r2SCAN+U+rVV10 gives VBr3 (P-1) (600 K) a lattice thermal conductivity within one 100 nm grain (a) of 1.3 W/(m K), a lattice thermal conductivity within one 100 nm grain (b) of 1.2 W/(m K) and a lattice thermal conductivity within one 100 nm grain (c) of 0.54 W/(m K).
r2SCAN+U gives MnNaCs2F6 (C2/m) (300 K) a lattice thermal conductivity within one 100 nm grain (a) of 0.91 W/(m K), a lattice thermal conductivity within one 100 nm grain (b) of 0.90 W/(m K) and a lattice thermal conductivity within one 100 nm grain (c) of 0.84 W/(m K).
r2SCAN predicts that LaKP4O12 (P21) (300 K) has a lattice thermal conductivity within one 100 nm grain (b) of 0.67 W/(m K).
r2SCAN predicts that CuGeF6 (P-1) (600 K) has a lattice thermal conductivity within one 100 nm grain (a) of 2.6 W/(m K), a lattice thermal conductivity within one 100 nm grain (b) of 2.0 W/(m K) and a lattice thermal conductivity within one 100 nm grain (c) of 3.2 W/(m K).
r2SCAN+U predicts that Ni2CoTeO6 (R3) (at 600 K) has a lattice thermal conductivity within one 100 nm grain (a) of 3.7 W/(m K), a lattice thermal conductivity within one 100 nm grain (b) of 3.7 W/(m K) and a lattice thermal conductivity within one 100 nm grain (c) of 3.5 W/(m K).
r2SCAN predicts that BiBO3 (P21/c) (300 K) has a lattice thermal conductivity within one 100 nm grain (a) of 1.7 W/(m K), a lattice thermal conductivity within one 100 nm grain (b) of 1.8 W/(m K) and a lattice thermal conductivity within one 100 nm grain (c) of 1.9 W/(m K).
r2SCAN predicts that TiSnO4 (I-4m2) (at 600 K) has a lattice thermal conductivity within one 100 nm grain (a) of 4.6 W/(m K), a lattice thermal conductivity within one 100 nm grain (b) of 4.6 W/(m K) and a lattice thermal conductivity within one 100 nm grain (c) of 2.1 W/(m K).
r2SCAN+U predicts that ScFeBa2O5 (P21/m) (600 K) has a lattice thermal conductivity within one 100 nm grain (a) of 1.4 W/(m K), a lattice thermal conductivity within one 100 nm grain (b) of 1.8 W/(m K) and a lattice thermal conductivity within one 100 nm grain (c) of 1.4 W/(m K).
r2SCAN predicts that Ga5P3Te2S (Pmm2) (at 600 K) has a lattice thermal conductivity within one 100 nm grain (a) of 4.9 W/(m K), a lattice thermal conductivity within one 100 nm grain (b) of 3.0 W/(m K) and a lattice thermal conductivity within one 100 nm grain (c) of 2.2 W/(m K).
r2SCAN predicts that WSc2O6 (P321) (300 K) has a lattice thermal conductivity within one 100 nm grain (a) of 2.7 W/(m K), a lattice thermal conductivity within one 100 nm grain (b) of 2.7 W/(m K) and a lattice thermal conductivity within one 100 nm grain (c) of 2.9 W/(m K).
r2SCAN+rVV10 gives tetragonal InTlTe2 (I4/mcm) (300 K) a lattice thermal conductivity within one 100 nm grain (a) of 0.25 W/(m K), a lattice thermal conductivity within one 100 nm grain (b) of 0.25 W/(m K) and a lattice thermal conductivity within one 100 nm grain (c) of 0.91 W/(m K).
r2SCAN+U+rVV10 predicts that PdMn2O6 (C2/m) (300 K) has a lattice thermal conductivity within one 100 nm grain (a) of 26 W/(m K), a lattice thermal conductivity within one 100 nm grain (b) of 80 W/(m K) and a lattice thermal conductivity within one 100 nm grain (c) of 21 W/(m K).
r2SCAN+rVV10 gives ZnBa2Si2S7 (C2/c) (600 K) a lattice thermal conductivity within one 100 nm grain (a) of 0.86 W/(m K), a lattice thermal conductivity within one 100 nm grain (b) of 0.72 W/(m K) and a lattice thermal conductivity within one 100 nm grain (c) of 0.93 W/(m K).
r2SCAN+U predicts that NiBa2O4 (I4/mmm) (300 K) (remark: metallic, and in good metals electrons carry most of the heat; the lattice part leaves out scattering by electrons, so may be too high) has a lattice thermal conductivity within one 100 nm grain (a) of 4.0 W/(m K), a lattice thermal conductivity within one 100 nm grain (b) of 4.0 W/(m K) and a lattice thermal conductivity within one 100 nm grain (c) of 2.0 W/(m K).
r2SCAN+rVV10 predicts that HfNBr (Pmmn) (600 K) has a lattice thermal conductivity within one 100 nm grain (a) of 5.3 W/(m K), a lattice thermal conductivity within one 100 nm grain (b) of 4.6 W/(m K) and a lattice thermal conductivity within one 100 nm grain (c) of 0.33 W/(m K).
r2SCAN gives IrBa2O4 (I41/acd) (300 K) (remark: metallic, and in good metals electrons carry most of the heat; the lattice part leaves out scattering by electrons, so may be too high) a lattice thermal conductivity within one 100 nm grain (a) of 2.7 W/(m K), a lattice thermal conductivity within one 100 nm grain (b) of 2.7 W/(m K) and a lattice thermal conductivity within one 100 nm grain (c) of 1.2 W/(m K).